Calculated properties

Compound  Symmetry  Functional  Remark  Electronic heat conductivity λe at 300 K by the Wiedemann–Franz–Lorenz law [W/(m·K)]  K/G  vl [km/s]  Shear wave velocity [km/s]  Average sound velocity [km/s]  Characteristic Debye temperature Θ [K]  Minimum lattice thermal conductivity κ_min [W/(m·K)]
LaPd2Si2  I4/mmm  r²SCAN  metallic, and in good metals electrons carry most of the heat  42  2.20  5.29  2.81  3.14  355  0.87